Q: What does BEEF-vdW give for trigonal Pt₂ZrS₂Te₄ (P3m1)?
A: The cell volume V (Z = 1) is 236.0 Å³ and the volume per atom is 26.22 Å³.